DFT results

crystal	symmetry	theory	bulk modulus [GPa]
Ga3In2BAs6	No. 25	PET-MAD-S 1.6 (machine-learned potential)	68
Al6Sr6LiSbO18	No. 148	r2SCAN meta-GGA	65
CdSrOTe	No. 186	DFT (PBEsol)	47
MoTiV2O8	No. 71	CHGNet 0.3.0 (machine-learned potential)	184
ScPtAg2	I4/mmm	r2SCAN meta-GGA	131
MoTa2Ti	No. 71	r2SCAN meta-GGA	186
La6P5Se	No. 12	r2SCAN+rVV10	79
RhMgNaH6	No. 216	r2SCAN meta-GGA	54
Al3FeSc4	No. 229	r2SCAN meta-GGA	78
LaCoZr2N4	Cmcm	r2SCAN meta-GGA	201
CoMn3P4	No. 6	r2SCAN meta-GGA	124
Ga3Co	No. 136	r2SCAN meta-GGA	114